Computed values

Hf2SSe2Te (space group P3m1, trigonal) / rev-vdW-DF2 / unit cell volume: 154.2 Å³ / number of formula units Z: 1
AlGa4InP6 (space group Pmm2, orthorhombic) / GFN1-xTB (tight binding) / cell volume (12 atoms): 272.3 Å³
AuLi2Mg (space group F-43m, cubic) / DFT-r2SCAN / conventional cell volume (Z = 4): 263.7 Å³
Ag2CuLa (space group C2/c, monoclinic) / DFT-r2SCAN / conventional cell volume (Z = 4): 334.4 Å³ / volume per atom: 20.90 Å³
Ag2BaSn2 (space group Fmmm, orthorhombic) / PET-MAD-S 1.6 (machine-learned potential) / unit cell volume: 543.4 Å³ / number of formula units Z: 4
ZrTi7Au2Ag2 (space group I4mm) / DFT-r2SCAN / conventional cell volume: 422.0 Å³ / number of formula units Z: 2
Cs3H6NaRu (space group R-3m, rhombohedral) / DFT-r2SCAN / volume of the conventional unit cell (hexagonal axes): 767.6 Å³ / number of formula units Z: 3
MoPt2S8Sn (space group P2/m, monoclinic) / r²SCAN+rVV10 / volume of the conventional unit cell: 239.1 Å³ / number of formula units Z: 1
CoGa5Y (space group P4/mmm, tetragonal) / DFT-PBEsol / cell volume V: 116.4 Å³ / number of formula units Z: 1
SrNi2(PO4)2·2H2O (space group C2/m, monoclinic) / r²SCAN+U / conventional cell volume: 361.8 Å³ / number of formula units Z: 2
Fe3CrO6 (space group R3) / PBE+U / unit-cell volume (hexagonal axes, 60 atoms): 623.4 Å³ / volume per atom: 10.39 Å³
InGaTe5 (space group I-4) / r²SCAN+rVV10 / conventional cell volume (14 atoms): 461.4 Å³
AlGa2Sb3 (space group Imm2, orthorhombic) / DFT-PBE / unit-cell volume: 361.0 Å³ / number of atoms in the cell: 12
Tb2FeCoC2 (space group P42/mcm) / DFT-r2SCAN / conventional cell volume (12 atoms): 188.2 Å³
Al5As3P2 (space group Cm, monoclinic) / GFN1-xTB (tight binding) / unit cell volume: 429.9 Å³ / number of formula units Z: 2
ScCoMnGe2 (space group F222) / DFT-PBEsol / volume of the unit cell (20 atoms): 296.1 Å³
Al5Sb3As2 (space group Cm) / DFT-r2SCAN / cell volume V: 533.4 Å³ / number of atoms in the cell: 20
AgBr6CdSc (space group P-31c, trigonal) / r²SCAN+rVV10 / cell volume V: 504.5 Å³ / number of atoms in the cell: 18
GaLa4Mg (space group P4/mmm, tetragonal) / AM05 / unit cell volume: 178.6 Å³ / number of atoms in the cell: 6
AlBiO6Sc2 (space group R3, rhombohedral) / DFT (LDA) / cell volume V (hexagonal axes, Z = 3): 335.2 Å³ / volume per atom: 11.17 Å³
double perovskite Ba2LiO6Re (space group Fm-3m, cubic) / DFT-HSE06 / unit-cell volume: 534.9 Å³ / number of formula units Z: 4 / volume per atom: 13.37 Å³
CdHg4Se6Zn (space group Cm, monoclinic) / Stillinger-Weber (force field) / conventional cell volume: 650.6 Å³ / number of formula units Z: 2 / volume per atom: 27.11 Å³
S2SbTe3Y6 (space group C2/m, monoclinic) / PET-MAD-S 1.6 (machine-learned potential) / unit cell volume (24 atoms): 637.7 Å³
K3Na4RbS4 (space group P-43m, cubic) / DFT-PBEsol / unit cell volume: 347.2 Å³ / number of atoms in the cell: 12